Ti2OsPd [P4/mmm]
functional: PBE
volume of the conventional unit cell (4 atoms): 61.68 Å³
volume per atom: 15.42 Å³